DFT results

Nb$_2$O$_2$(SO$_4$)$_3$ (Pna2$_1$), molybdenum-for-niobium substitution, site 4a at 0.06 0.12 0 by r²SCAN with HSE06 band edges (remark: Its formation energy is below zero at every Fermi level, so either the crystal takes up this defect in bulk, or a competing phase that would limit it isn't listed) → full width at half maximum of the emission band at 300 K for electron capture at charge +1 0.80 eV
chalcopyrite silver gallium selenide, gallium antisite on the selenium site by r²SCAN with HSE06 band edges (remark: further charges may be stable) → emission linewidth at 300 K for hole capture by the 0 charge state 0.24 eV
Zn2Sn2AsP3 (C2), Sn on Zn's site by r²SCAN with HSE06 band edges → emission linewidth at 300 K for hole capture by the +1 charge state 0.31 eV
Ba2SeS (R-3m), N on S's site by r²SCAN+rVV10 with HSE06 band edges → emission linewidth at 300 K for hole capture by the -1 charge state 0.42 eV
Ruddlesden–Popper Ba$_3$Zr$_2$O$_7$, potassium-for-barium substitution, site 4e at 0 0 0.19 by r²SCAN with HSE06 band edges → full width at half maximum of the emission band at 300 K for electron capture at charge 0 0.63 eV
Na2BeB2O5 (C2/c), O vacancy, site 8f at 0.16 0.33 0.66 by r²SCAN with HSE06 band edges (remark: further charges may be stable) → emission linewidth at 300 K for hole capture by the 0 charge state 1.01 eV
Ba$_3$Sn$_2$P$_4$ (P2$_1$/c), silicon-for-phosphorus substitution, site 4e at 0.47 0.07 0.28 by r²SCAN+rVV10 with HSE06 band edges (remark: further charges may be stable) → full width at half maximum of the emission band at 300 K for electron capture at charge 0 0.22 eV
MgCdTeSe (R3m), Co on Mg's site by r²SCAN+rVV10 with HSE06 band edges → emission linewidth at 300 K for hole capture by the -1 charge state 0.24 eV
ordered BeGeAs$_{1.5}$P$_{0.5}$ (C2), missing arsenic atom, site 2a at 0 0.77 0 by r²SCAN with HSE06 band edges → emission linewidth at 300 K for hole capture by the -1 charge state 0.21 eV
YCuSe$_2$ (P2/m), iron-for-copper substitution by r²SCAN with HSE06 band edges → emission linewidth at 300 K for hole capture by the 0 charge state 0.30 eV
SrSnV$_2$O$_8$ (C2/c), molybdenum-for-vanadium substitution by r²SCAN with HSE06 band edges → emission linewidth at 300 K for hole capture by the 0 charge state 0.59 eV
RbYO$_2$ (R$\bar{3}$m), chromium-for-yttrium substitution by r²SCAN with HSE06 band edges → full width at half maximum of the emission band at 300 K for electron capture at charge +1 0.68 eV
hexagonal Ga2S3 (P61), S on Ga's site, site 6a at 0.02 0.36 0.66 by r²SCAN with HSE06 band edges → full width at half maximum of the emission band at 300 K for electron capture at charge 0 0.45 eV